DFT results

We ran DFT-r2SCAN on hexagonal Hf2Fe3Ir [P63/mmc, #194] and found that its cell volume V (Z = 2) is 178.2 Å³.